{"compound": "MgAg3Zn2", "space_group": "Cmmm", "method": "r2SCAN", "energy above the ground-state hull [meV atom⁻¹]": 17, "cohesive energy [eV atom⁻¹]": 2.30, "DOS at EF [per eV per atom]": 0.23, "γ_band [mJ/(mol K²)]": 3.18, "mass per unit volume [g/cm3]": 8.16}
{"compound": "InIr2Sr2", "space_group": "C2/c", "method": "r2SCAN", "energy above the ground-state hull [meV atom⁻¹]": 10, "cohesive energy [eV atom⁻¹]": 4.49, "DOS at EF [per eV per atom]": 0.53, "γ_band [mJ/(mol K²)]": 6.30, "mass per unit volume [g/cm3]": 9.01, "SOC-corrected formation energy [eV atom⁻¹]": -0.425}
{"compound": "Ti2Ta4C3S3", "space_group": "C2/c", "method": "r2SCAN", "energy above the ground-state hull [meV atom⁻¹]": 51, "cohesive energy [eV atom⁻¹]": 7.14, "DOS at EF [per eV per atom]": 0.30, "γ_band [mJ/(mol K²)]": 8.5, "mass per unit volume [g/cm3]": 9.93, "SOC-corrected formation energy [eV atom⁻¹]": -1.063}
{"compound": "Ba2As2Se5", "space_group": "Cc", "method": "r2SCAN+rVV10", "energy above the ground-state hull [meV atom⁻¹]": 109, "cohesive energy [eV atom⁻¹]": 3.79, "DOS at EF [per eV per atom]": 0.23, "γ_band [mJ/(mol K²)]": 4.95, "mass per unit volume [g/cm3]": 4.76}
{"compound": "Ti3Cu4Sn4", "space_group": "Immm", "method": "r2SCAN", "energy above the ground-state hull [meV atom⁻¹]": 135, "cohesive energy [eV atom⁻¹]": 3.95, "DOS at EF [per eV per atom]": 0.37, "γ_band [mJ/(mol K²)]": 9.7, "mass per unit volume [g/cm3]": 7.50, "SOC-corrected formation energy [eV atom⁻¹]": -0.070}
{"compound": "AlZr3C2 MAX phase", "experiment": "density 5.77 g/cm³ (theoretical density from lattice parameters)", "method": "r2SCAN", "energy above the ground-state hull [meV atom⁻¹]": 18, "cohesive energy [eV atom⁻¹]": 6.84, "DOS at EF [per eV per atom]": 0.26, "γ_band [mJ/(mol K²)]": 3.72, "mass per unit volume [g/cm3]": 5.61}
{"compound": "ordered Ba0.5Ca0.5Ge", "space_group": "Pnma", "method": "r2SCAN", "energy above the ground-state hull [meV atom⁻¹]": 46, "cohesive energy [eV atom⁻¹]": 3.66, "DOS at EF [per eV per atom]": 0.24, "γ_band [mJ/(mol K²)]": 1.12, "mass per unit volume [g/cm3]": 4.59}
{"compound": "Ca2MgIn3", "space_group": "Fmmm", "method": "r2SCAN", "energy above the ground-state hull [meV atom⁻¹]": 37, "cohesive energy [eV atom⁻¹]": 2.65, "DOS at EF [per eV per atom]": 0.40, "γ_band [mJ/(mol K²)]": 5.70, "mass per unit volume [g/cm3]": 4.63}
{"compound": "Nb3Rh4Zn", "space_group": "Pmma", "method": "r2SCAN", "energy above the ground-state hull [meV atom⁻¹]": 59, "cohesive energy [eV atom⁻¹]": 5.78, "DOS at EF [per eV per atom]": 0.57, "γ_band [mJ/(mol K²)]": 10.72, "mass per unit volume [g/cm3]": 10.37}
{"compound": "RhVB3", "space_group": "Cmcm", "method": "r2SCAN", "energy above the ground-state hull [meV atom⁻¹]": 48, "cohesive energy [eV atom⁻¹]": 6.33, "DOS at EF [per eV per atom]": 0.30, "γ_band [mJ/(mol K²)]": 3.55, "mass per unit volume [g/cm3]": 7.19}
{"compound": "CoScSb", "space_group": "F-43m", "method": "r2SCAN", "energy above the ground-state hull [meV atom⁻¹]": 129, "cohesive energy [eV atom⁻¹]": 4.38, "DOS at EF [per eV per atom]": 1.05, "γ_band [mJ/(mol K²)]": 7.47, "mass per unit volume [g/cm3]": 6.60, "SOC-corrected formation energy [eV atom⁻¹]": -0.616}
{"compound": "AlRu4Zr2Sc", "space_group": "R-3m", "method": "r2SCAN", "energy above the ground-state hull [meV atom⁻¹]": 9, "cohesive energy [eV atom⁻¹]": 6.24, "DOS at EF [per eV per atom]": 0.46, "γ_band [mJ/(mol K²)]": 8.64, "mass per unit volume [g/cm3]": 8.53}
{"compound": "FeTl3O6", "space_group": "Cmc2_1", "method": "r2SCAN", "energy above the ground-state hull [meV atom⁻¹]": 75, "cohesive energy [eV atom⁻¹]": 3.73, "DOS at EF [per eV per atom]": 0.04, "γ_band [mJ/(mol K²)]": 0.9, "mass per unit volume [g/cm3]": 9.31, "SOC-corrected formation energy [eV atom⁻¹]": -0.904}
{"compound": "PtPd2Te6", "space_group": "C2/m", "method": "r2SCAN+rVV10", "energy above the ground-state hull [meV atom⁻¹]": 53, "cohesive energy [eV atom⁻¹]": 3.66, "DOS at EF [per eV per atom]": 0.37, "γ_band [mJ/(mol K²)]": 7.83, "mass per unit volume [g/cm3]": 8.12, "SOC-corrected formation energy [eV atom⁻¹]": -0.316}
{"compound": "CaY3Ir8", "space_group": "R3m", "method": "r2SCAN", "energy above the ground-state hull [meV atom⁻¹]": 0.0, "cohesive energy [eV atom⁻¹]": 6.75, "DOS at EF [per eV per atom]": 0.74, "γ_band [mJ/(mol K²)]": 20.8, "mass per unit volume [g/cm3]": 14.31, "SOC-corrected formation energy [eV atom⁻¹]": -0.802}
{"compound": "InHfY2N", "space_group": "P4/mmm", "method": "r2SCAN", "energy above the ground-state hull [meV atom⁻¹]": 112, "cohesive energy [eV atom⁻¹]": 5.37, "DOS at EF [per eV per atom]": 0.54, "γ_band [mJ/(mol K²)]": 6.35, "mass per unit volume [g/cm3]": 7.76, "SOC-corrected formation energy [eV atom⁻¹]": -1.016}
{"compound": "Ni3Ca5", "space_group": "I4/mcm", "method": "r2SCAN", "energy above the ground-state hull [meV atom⁻¹]": 93, "cohesive energy [eV atom⁻¹]": 3.05, "DOS at EF [per eV per atom]": 0.61, "γ_band [mJ/(mol K²)]": 11.44, "mass per unit volume [g/cm3]": 3.17}
{"compound": "Ga2Zn10Mg", "space_group": "Fmmm", "method": "r2SCAN", "energy above the ground-state hull [meV atom⁻¹]": 90, "cohesive energy [eV atom⁻¹]": 1.65, "DOS at EF [per eV per atom]": 0.25, "γ_band [mJ/(mol K²)]": 7.7, "mass per unit volume [g/cm3]": 6.70}
{"compound": "PdMo3V4", "space_group": "P4/mmm", "method": "r2SCAN", "energy above the ground-state hull [meV atom⁻¹]": 38, "cohesive energy [eV atom⁻¹]": 5.09, "DOS at EF [per eV per atom]": 0.70, "γ_band [mJ/(mol K²)]": 13.20, "mass per unit volume [g/cm3]": 8.72}
{"compound": "La5Ge3", "space_group": "P63/mcm", "method": "r2SCAN", "energy above the ground-state hull [meV atom⁻¹]": 39, "cohesive energy [eV atom⁻¹]": 4.72, "DOS at EF [per eV per atom]": 0.68, "γ_band [mJ/(mol K²)]": 12.72, "mass per unit volume [g/cm3]": 6.17}
{"compound": "Ba3Au2Zn2Sb4", "space_group": "P-3m1", "method": "r2SCAN+rVV10", "energy above the ground-state hull [meV atom⁻¹]": 33, "cohesive energy [eV atom⁻¹]": 3.47, "DOS at EF [per eV per atom]": 0.04, "γ_band [mJ/(mol K²)]": 1.0, "mass per unit volume [g/cm3]": 7.18, "SOC-corrected formation energy [eV atom⁻¹]": -0.852}
{"compound": "In2IrZr6", "space_group": "P-62m", "method": "r2SCAN", "energy above the ground-state hull [meV atom⁻¹]": 15, "cohesive energy [eV atom⁻¹]": 5.59, "DOS at EF [per eV per atom]": 1.05, "γ_band [mJ/(mol K²)]": 22.14, "mass per unit volume [g/cm3]": 8.07, "SOC-corrected formation energy [eV atom⁻¹]": -0.477}
{"compound": "ReGd2B6", "space_group": "Pbam", "method": "r2SCAN", "energy above the ground-state hull [meV atom⁻¹]": 0.0, "cohesive energy [eV atom⁻¹]": 6.47, "DOS at EF [per eV per atom]": 0.23, "γ_band [mJ/(mol K²)]": 4.86, "mass per unit volume [g/cm3]": 9.45, "SOC-corrected formation energy [eV atom⁻¹]": -0.604}
{"compound": "FePt2", "space_group": "C2/m", "method": "r2SCAN", "energy above the ground-state hull [meV atom⁻¹]": 67, "cohesive energy [eV atom⁻¹]": 5.59, "DOS at EF [per eV per atom]": 0.71, "γ_band [mJ/(mol K²)]": 5.01, "mass per unit volume [g/cm3]": 17.02, "SOC-corrected formation energy [eV atom⁻¹]": -0.226}